Simulation summary

According to r²SCAN, PdRh2B2 (space group #9) has an unscreened intraband plasma energy of 3.53 eV, a lowest principal unscreened plasma frequency of 3.22 eV, a lowest plasmon energy of 23.30 eV, a −ε1/ε2 at 633 nm of 0.08, a solar absorptance αs (opaque) of 46 % and a visible light transmittance of a 10 nm film of 34 %.
According to r²SCAN, SrPd2CuGa4 (space group R-3m) has an unscreened intraband plasma energy of 5.89 eV, a lowest principal unscreened plasma frequency of 3.15 eV, a lowest plasmon energy of 13.27 eV, a −ε1/ε2 at 633 nm of 0.47, a solar absorptance αs (opaque) of 34 % and a visible light transmittance of a 10 nm film of 33 %.
According to r²SCAN, AlZr3Mg (space group #63) has an unscreened intraband plasma energy of 2.25 eV, a lowest principal unscreened plasma frequency of 1.62 eV, a lowest plasmon energy of 14.58 eV, a solar absorptance αs (opaque) of 42 %, a visible light transmittance of a 10 nm film of 20 % and a width of the hyperbolic region of 0.00 eV.
According to r²SCAN, SrZn2Ga (space group Amm2) has an unscreened intraband plasma energy of 4.34 eV, a lowest principal unscreened plasma frequency of 3.80 eV, a lowest plasmon energy of 11.37 eV, a −ε1/ε2 at 633 nm of 0.05, a solar absorptance αs (opaque) of 40 % and a visible light transmittance of a 10 nm film of 23 %.
According to r2SCAN+rVV10, Sn2AgCs3Cl9 (space group #164) has an unscreened intraband plasma energy of 1.75 eV, a lowest principal unscreened plasma frequency of 1.51 eV, a lowest plasmon energy of 1.01 eV, an interband absorption edge of 1.87 eV, a width Δ(ħω) of the transparency band above the plasmon of 0.87 eV and a solar absorptance αs (opaque) of 85 %.
At the r²SCAN level, L12 Ir3Ti (space group #221) shows an unscreened intraband plasma energy of 6.04 eV, a solar absorptance αs (opaque) of 37 %, a visible light transmittance of a 10 nm film of 9 % and a ⟨ε2^inter⟩ (800–2500 nm) of 32.
At the r²SCAN level, CuMgY2 (space group #63) shows an unscreened intraband plasma energy of 3.12 eV, a lowest principal unscreened plasma frequency of 2.46 eV, a lowest plasmon energy of 11.70 eV, a −ε1/ε2 at 633 nm of 0.18, a solar absorptance αs (opaque) of 42 % and a visible light transmittance of a 10 nm film of 30 %.
According to r²SCAN, Au2Ag9La3 (space group #71) has an unscreened intraband plasma energy of 3.49 eV, a lowest principal unscreened plasma frequency of 2.87 eV, a lowest plasmon energy of 8.64 eV, a −ε1/ε2 at 633 nm of 0.69, a solar absorptance αs (opaque) of 36 % and a visible light transmittance of a 10 nm film of 37 %.
According to r²SCAN, Ga4Zn3PdSr2 (space group #115) has an unscreened intraband plasma energy of 5.45 eV, a lowest principal unscreened plasma frequency of 4.02 eV, a lowest plasmon energy of 12.25 eV, a −ε1/ε2 at 633 nm of 0.95, a solar absorptance αs (opaque) of 32 % and a visible light transmittance of a 10 nm film of 34 %.
According to r²SCAN, TmPdAl (space group Pnma) has an unscreened intraband plasma energy of 3.83 eV, a lowest principal unscreened plasma frequency of 3.00 eV, a lowest plasmon energy of 14.57 eV, a −ε1/ε2 at 633 nm of 0.22, a solar absorptance αs (opaque) of 39 % and a visible light transmittance of a 10 nm film of 24 %.
At the r²SCAN level, MoTi2 (space group #62) shows an unscreened intraband plasma energy of 2.89 eV, a lowest principal unscreened plasma frequency of 2.69 eV, a lowest plasmon energy of 10.15 eV, a solar absorptance αs (opaque) of 38 %, a visible light transmittance of a 10 nm film of 15 % and a width of the hyperbolic region of 0.00 eV.
At the r²SCAN level, Bi2Hf4SbAs (space group #164) shows an unscreened intraband plasma energy of 2.36 eV, a lowest principal unscreened plasma frequency of 1.97 eV, a lowest plasmon energy of 17.74 eV, a solar absorptance αs (opaque) of 48 %, a visible light transmittance of a 10 nm film of 29 % and a width of the hyperbolic region of 0.00 eV.
At the r²SCAN level, BiSn2Au3 (space group #11) shows an unscreened intraband plasma energy of 6.41 eV, a lowest principal unscreened plasma frequency of 5.99 eV, a lowest plasmon energy of 10.74 eV, a −ε1/ε2 at 633 nm of 1.5, a solar absorptance αs (opaque) of 17 % and a visible light transmittance of a 10 nm film of 18 %.
At the r²SCAN level, Ag2CuPt3 (space group #164) shows an unscreened intraband plasma energy of 6.98 eV, a lowest principal unscreened plasma frequency of 5.13 eV, a lowest plasmon energy of 22.36 eV, a −ε1/ε2 at 633 nm of 0.62, a solar absorptance αs (opaque) of 30 % and a visible light transmittance of a 10 nm film of 28 %.
According to r²SCAN, Zn3Ag2Eu (space group #191) has an unscreened intraband plasma energy of 5.74 eV, a lowest principal unscreened plasma frequency of 5.42 eV, a lowest plasmon energy of 9.55 eV, a −ε1/ε2 at 633 nm of 0.96, a solar absorptance αs (opaque) of 27 % and a visible light transmittance of a 10 nm film of 36 %.
At the r²SCAN level, BaMg9In3 (space group C2/m) shows an unscreened intraband plasma energy of 4.58 eV, a lowest principal unscreened plasma frequency of 3.68 eV, a lowest plasmon energy of 10.68 eV, a −ε1/ε2 at 633 nm of 1.0, a solar absorptance αs (opaque) of 23 % and a visible light transmittance of a 10 nm film of 19 %.